1. Br₃Cl₃GdNa₃ (R3): r2SCAN+rVV10 magnetic moment per atom 0.70 μ_B/atom